First-principles data

r²SCAN+rVV10 predicts that Pd4AuTl3Se2 [I4/mmm] has a cell volume of 411.0 Å³, a number of atoms in the cell of 20 and a volume per atom of 20.55 Å³.